| formula | space group | system | functional | result |
|---|---|---|---|---|
| Fe2CoAl | F-43m | - | r²SCAN | magnetization M 1.54 Bohr magnetons per atom |
| PbSc2S4 | Pnma | - | r²SCAN | hole mass parallel to the c-axis 0.72 m₀; m_h* along b 0.76 m₀; hole effective mass along a 2.3 m₀ |
| Sr2MgAu2 | P4/mbm | - | r²SCAN | optical reflectivity R at 450 nm 64 %; optical reflectivity R at 550 nm 68 %; optical reflectivity R at 633 nm 67 %; optical reflectivity R at 650 nm 67 % |
| Ba3CuGa2 | C2/c | - | r²SCAN | n(Ga 4p) per atom summed over filled states 3.1; mean energy of the filled gallium 4p states measured from the Fermi level -1.62 eV |
| Ag7S2F2 | C2/m | - | r²SCAN | CIELAB lightness 59; CIELAB a* -5; yellowness (b*) -3; CIELAB chroma 6 |
| ordered Al1.5In0.5SbBi | Fmm2 | - | mBJ | theoretical bandgap 0.63 eV |
| gamma′-Ni3Al | Pm-3m | (110) surface, ending in half a plane of Ni over NiAl | r²SCAN | outward relaxation of surface Ni atoms relative to the slab center -0.20 angstrom |
| CaLaCrVO6 | Pc | - | HSE | theoretical bandgap 2.76 eV |
| AgRh2Ir3Sb4Se8 | P-3 | - | r2SCAN+rVV10 | crystallographic density D_x 9.26 g/cm3; signed distance to the hull of all other phases (positive above) 48 meV atom⁻¹; E_coh 4.36 eV per atom; Fermi-level density of states 0.13 per eV per atom |
| Ti6CrRh5 | Cmmm | - | r²SCAN | N_3d(E_F) of Ti in states/(eV·Ti atom) 0.94; N_3d(E_F) of Cr in states/(eV·Cr atom) 0.42; N_4d(E_F) of Rh in states/(eV·Rh atom) 0.68 |
| Sr2IrAl2 | R-3m | Mössbauer signal from 193Ir nuclei | r²SCAN | iridium isomer shift referenced to metallic iridium 0.81 mm/s |
| FeGeTe3 | Cmc21 | - | r2SCAN+rVV10 | crystallographic density D_x 6.31 g/cm3; signed distance to the hull of all other phases (positive above) 76 meV atom⁻¹; E_coh 3.31 eV per atom; Fermi-level density of states 0.31 per eV per atom |